DFT results

optB86b-vdW gives W4Rh (space group R-3m) a conventional cell volume (hexagonal axes, 15 atoms) of 233.3 Å³ and a volume per atom of 15.55 Å³.
r²SCAN gives Ba5Te3SSe (space group Cm) a unit cell volume of 804.6 Å³ and a number of formula units Z of 2.
r²SCAN gives Co2Al3Si (space group Fd-3m) a unit-cell volume (Z = 16) of 1197 Å³.
PBE predicts that Y2NAs (space group P3m1) has a unit cell volume of 99.59 Å³, a number of formula units Z of 1 and a volume per atom of 24.90 Å³.
r2SCAN+rVV10 gives LaRhSe (space group P2_13) a unit-cell volume of 272.3 Å³, a number of atoms in the cell of 12 and a volume per atom of 22.69 Å³.
r²SCAN predicts that MoPtNi2 (space group I4/mmm) has a cell volume of 102.9 Å³, a number of atoms in the cell of 8 and a volume per atom of 12.86 Å³.
HSE06+D3 predicts that chalcopyrite ZnGeSb2 has a unit-cell volume (16 atoms) of 436.5 Å³.
LDA gives ZrS (space group P6_3mc) a unit cell volume (4 atoms) of 81.72 Å³.
N12 predicts that Cs2PbCl4 (space group C2/m) (remark: doubtful: it relaxed to a cell whose proportions differ from the given one's by over 8%) has a unit cell volume of 520.6 Å³ and a number of atoms in the cell of 14.
PET-OMat-S (machine-learned potential) predicts that TiNi15Al4 (space group P4/mmm) has a unit-cell volume (Z = 1) of 226.2 Å³.
LDA predicts that NaTaO3 (space group R3c) has a unit-cell volume (hexagonal axes) of 345.4 Å³ and a number of formula units Z of 6.
PET-OMAD-S+D3(BJ) (machine-learned potential) predicts that Bi2Sb2STe3Se2 (space group Pm) has a unit cell volume of 278.6 Å³, a number of formula units Z of 1 and a volume per atom of 27.86 Å³.
r²SCAN gives Mg2Sn2Se3Te (space group Cm) a unit cell volume of 413.3 Å³ and a number of formula units Z of 2.
PET-OMat-S (machine-learned potential) predicts that TiCoRu3Si10 (space group R3m) has a unit cell volume (hexagonal axes, Z = 3) of 675.8 Å³.
PET-MAD-S 1.6 (machine-learned potential) predicts that ZrTaGaC (space group P-3m1) has a volume of the conventional unit cell of 124.3 Å³ and a number of formula units Z of 2.
r²SCAN gives SrAl2S4 (space group I422) a cell volume (Z = 2) of 330.9 Å³.
r2SCAN+rVV10 gives CaSb2O4 (space group I4/mmm) a unit-cell volume of 212.5 Å³ and a number of atoms in the cell of 14.
r2SCAN+rVV10 gives Mo2Mn3Si (space group R-3m) a volume of the unit cell (hexagonal axes, 18 atoms) of 227.1 Å³.
r²SCAN gives ordered Zr0.75Ti0.25O2 (space group Cmmm) a unit cell volume of 293.4 Å³, a number of atoms in the cell of 24 and a volume per atom of 12.23 Å³.
r2SCAN+SOC gives MgZr4Cu (space group P4/mmm) a cell volume (6 atoms) of 127.7 Å³ and a volume per atom of 21.28 Å³.
r2SCAN+rVV10 gives InTe2 (space group P1) a conventional cell volume of 2566 Å³ and a number of atoms in the cell of 72.
r2SCAN0 gives MgAl2O4 spinel (space group Fd-3m) a volume of the unit cell of 518.0 Å³ and a number of formula units Z of 8.
r2SCAN+U gives NiWO4 (space group P2/c) a cell volume V of 128.6 Å³ and a number of atoms in the cell of 12.
PBEsol gives PbCd6Te7 (space group R3m) a cell volume (hexagonal axes) of 1505 Å³ and a number of atoms in the cell of 42.
PBE predicts that Ba2PaHfO6 (space group Fm-3m) has a conventional cell volume (Z = 4) of 660.0 Å³.
PET-OMat-S (machine-learned potential) gives CsPbBr3 (space group Cmcm) a volume of the unit cell (Z = 4) of 814.7 Å³ and a volume per atom of 40.74 Å³.
r²SCAN gives Ta3Nb2Fe7 (space group P-3m1) a volume of the unit cell (12 atoms) of 169.6 Å³.
PET-OMat-S (machine-learned potential) predicts that MgGa2Se3Te (space group P1) has a volume of the unit cell (Z = 1) of 197.1 Å³.
HSE06 predicts that Co3MnF12 (space group P-1) has a unit cell volume of 205.8 Å³ and a number of atoms in the cell of 16.
rMS-RPBEl gives Ca2Au (space group Cmce) a volume of the conventional unit cell (Z = 4) of 433.8 Å³ and a volume per atom of 36.15 Å³.
HSE06 gives BaUIr2 (space group R-3m) a cell volume V (hexagonal axes, Z = 3) of 319.4 Å³.
PBEsol predicts that V3Al (space group Pm-3n) has a unit cell volume of 107.3 Å³ and a number of atoms in the cell of 8.